First-principles data

| Formula | Space group | Functional | Remark | Result |
|---|---|---|---|---|
| MoK2Br2Cl4 | I4/m | r2SCAN+U+rVV10 | - | cell volume V (18 atoms) 495.2 Å³ |
| Pt7Pr5Sr2 | Cmcm | r2SCAN+rVV10 | - | volume of the conventional unit cell (56 atoms) 1382 Å³; volume per atom 24.67 Å³ |
| Cd2STe | P3m1 | Stillinger-Weber (force field) | - | volume of the conventional unit cell 116.5 Å³; number of formula units Z 1; volume per atom 29.13 Å³ |
| SnPb3Se4 | Pmm2 | r2SCAN | - | unit-cell volume (8 atoms) 233.5 Å³ |
| GeS2 | Pa-3 | PBEsol | - | conventional cell volume 211.1 Å³; number of atoms in the cell 12; volume per atom 17.59 Å³ |
| ordered Hf0.5Ti0.5Ge | Pmmn | MACE-MPA-0 (machine-learned potential) | doubtful | unit cell volume (8 atoms) 140.1 Å³ |
| TiNiSi-type PtTiGe | - | PBEsol | - | conventional cell volume (Z = 4) 183.7 Å³; volume per atom 15.31 Å³ |
| Sr2Cu5F14 | C2/c | r2SCAN+U | - | unit cell volume 1034 Å³; number of atoms in the cell 84; volume per atom 12.31 Å³ |